Computed values

* rhombohedral Ge4SnSSe4 (R3m): HSE cell volume V (hexagonal axes) 712.3 Å³, number of formula units Z 3
* trigonal CuInO2 (P3m1): SevenNet-0 (machine-learned potential) unit cell volume (4 atoms) 56.92 Å³
* hexagonal close-packed Zn: LDA unit cell volume 27.78 Å³, number of atoms in the cell 2, volume per atom 13.89 Å³
* ZrPt (Cmcm): RPBE unit cell volume 157.7 Å³, number of formula units Z 4
* orthorhombic GeSi4 (Pnma): HSE06+D3 unit cell volume 400.2 Å³, number of atoms in the cell 20
* MoAl3 (I4/mmm): LDA cell volume (8 atoms) 116.6 Å³
* orthorhombic CaAg2Si2 (Fmmm): r²SCAN unit cell volume 381.0 Å³, number of formula units Z 4
* Pt2Ni2GeSi3 (Pm): GGA-PBEsol unit cell volume 109.7 Å³, number of formula units Z 1
* orthorhombic Mo2TaNbC4 (Pmm2): r²SCAN cell volume V (8 atoms) 86.16 Å³, volume per atom 10.77 Å³
* rhombohedral TiSeTe (R3m): rev-vdW-DF2 conventional cell volume (hexagonal axes) 224.9 Å³, number of atoms in the cell 9, volume per atom 24.98 Å³
* trigonal Sr2TiMnSe6 (P-3m1): PET-OMat-S (machine-learned potential) conventional cell volume (Z = 1) 246.1 Å³
* tetragonal CuInTe2 (I-42d): r²SCAN unit cell volume (Z = 4) 485.1 Å³